DFT results

We ran DFT (r2SCAN) on monoclinic Ca$_{2}$MnV$_{2}$O$_{8}$ [C2/m] and found that its unit cell volume (26 atoms) is 304.1 Å³.

We ran GFN1-xTB (tight binding) on rhombohedral In$_{2}$Ga$_{2}$Al$_{3}$As$_{7}$ [R3m] and found that its unit cell volume (hexagonal axes) is 980.2 Å³ and its number of formula units Z is 3.

When Ba2Ru2ZnSb4 [I4/mmm] is calculated with DFT (r2SCAN), the unit cell volume is 576.0 Å³ and the number of formula units Z is 2.

When orthorhombic CuAsSe [Pnma] is calculated with hybrid DFT (HSE06), the unit cell volume is 261.0 Å³, the number of atoms in the cell is 12 and the volume per atom is 21.75 Å³.

We ran PET-OMAD-S (machine-learned potential) on orthorhombic SrPd$_{2}$P$_{2}$ [Fmmm] and found that its unit cell volume is 343.0 Å³ and its number of atoms in the cell is 20.

When MoMgSrCaO6 [F-43m] is calculated with r²SCANh, the unit cell volume (40 atoms) is 477.7 Å³.

When hexagonal VMoSe$_{4}$ [P$\bar{6}$m2] is calculated with BEEF-vdW, the unit cell volume (6 atoms) is 134.4 Å³ and the volume per atom is 22.39 Å³.

We ran DFT (PBEsol) on tetragonal Cu$_{2}$CdSiSe$_{4}$ [I$\bar{4}$] and found that its unit cell volume is 353.6 Å³, its number of formula units Z is 2 and its volume per atom is 22.10 Å³.

We ran DFT (r2SCAN) on tetragonal Ba$_{6}$Gd$_{2}$Te$_{3}$O$_{18}$ [I4/mmm] and found that its unit cell volume is 904.8 Å³, its number of atoms in the cell is 58 and its volume per atom is 15.60 Å³.

We ran r²SCAN+rVV10 on tetragonal Na$_{2}$HgSnS$_{4}$ [I$\bar{4}$] and found that its unit cell volume (16 atoms) is 418.2 Å³ and its volume per atom is 26.14 Å³.

We ran DFT (r2SCAN) on InCu5 [P-3m1] and found that its unit cell volume (Z = 1) is 81.71 Å³.

We ran DFT (PBE) on tetragonal Sr$_{3}$Ru$_{2}$O$_{7}$ [I4/mmm] and found that its unit cell volume is 322.9 Å³, its number of atoms in the cell is 24 and its volume per atom is 13.45 Å³.

We ran MACE-MPA-0 (machine-learned potential) on cubic InTe [Fm$\bar{3}$m] and found that its unit cell volume (8 atoms) is 249.6 Å³ and its volume per atom is 31.20 Å³.

We ran RPBE on LaYGa2O6 [P4/mmm] and found that its unit cell volume is 119.5 Å³ and its number of formula units Z is 1.

We ran PET-OMAD-S (machine-learned potential) on orthorhombic Ca$_{2}$CdBi$_{2}$ [Cmc2$_{1}$] and found that its unit cell volume is 599.7 Å³ and its number of formula units Z is 4.

When tetragonal W$_{3}$Nb$_{2}$ [I4/mmm] is calculated with DFT (PBEsol), the unit cell volume is 163.0 Å³, the number of atoms in the cell is 10 and the volume per atom is 16.30 Å³.

When trigonal Zn$_{2}$SnS$_{3}$ [P$\bar{3}$m1] is calculated with DFT (PBEsol), the unit cell volume is 109.1 Å³ and the number of formula units Z is 1.

We ran BEEF-vdW on LaMg5 [F-43m] and found that its unit cell volume is 630.1 Å³ and its number of formula units Z is 4.

When HfMnRu2 [P4/mmm] is calculated with hybrid DFT (HSE06), the unit cell volume is 61.53 Å³ and the number of formula units Z is 1.

We ran DFT (r2SCAN) on triclinic Li$_{5}$NdB$_{16}$O$_{28}$ [P1] and found that its unit cell volume is 483.0 Å³ and its number of atoms in the cell is 50.

When tetragonal Hf$_{3}$Ag$_{2}$ [I4/mmm] is calculated with DFT (r2SCAN), the unit cell volume is 199.2 Å³, the number of atoms in the cell is 10 and the volume per atom is 19.92 Å³.

We ran DFT (r2SCAN) on GaB2NP2 [P3m1] and found that its unit cell volume is 70.65 Å³ and its number of formula units Z is 1.

We ran DFT-LDA on Mg3STe2 [Imm2] and found that its unit cell volume is 348.9 Å³, its number of atoms in the cell is 12 and its volume per atom is 29.07 Å³.

We ran r²SCAN+U on triclinic Ni$_{9}$O$_{14}$ [P$\bar{1}$] and found that its unit cell volume is 212.1 Å³ and its number of formula units Z is 1.

When HfTi5C4N2 [P3m1] is calculated with DFT (r2SCAN), the unit cell volume is 123.8 Å³ and the number of formula units Z is 1.

When BaZnHgAlGe [C2] is calculated with PET-OMat-S (machine-learned potential), the unit cell volume (10 atoms) is 243.1 Å³.

When tetragonal Mg$_{2}$HfRh$_{5}$B$_{2}$ [P4/mbm] is calculated with DFT (r2SCAN), the unit cell volume (20 atoms) is 271.8 Å³.

When tetragonal K$_{2}$HfCl$_{4}$Br$_{2}$ [I4/m] is calculated with optB88-vdW, the unit cell volume (18 atoms) is 516.1 Å³.

When trigonal SrGaSiH [P3m1] is calculated with hybrid DFT (HSE06), the unit cell volume is 75.13 Å³ and the number of atoms in the cell is 4.

We ran DFT (PBE) on orthorhombic Zr$_{3}$WCo$_{2}$Si$_{3}$ [Amm2] and found that its unit cell volume is 279.9 Å³, its number of atoms in the cell is 18 and its volume per atom is 15.55 Å³.

We ran PET-OMAD-S (machine-learned potential) on hexagonal TaS [P$\bar{6}$m2] and found that its unit cell volume (Z = 1) is 30.02 Å³.

When LaHgPb [P63/mmc] is calculated with DFT (r2SCAN), the unit cell volume (Z = 4) is 358.0 Å³.